{"formula": "ordered Ta0.5Nb0.5P", "sg": "Imm2, No. 44", "case": "Imm2 order with 17% unlike pairs", "xc": "SevenNet-0 (machine-learned potential)", "relative energy vs. the Imm2 ordering with 33% heteroatomic pairs [meV atom⁻¹]": 0.000}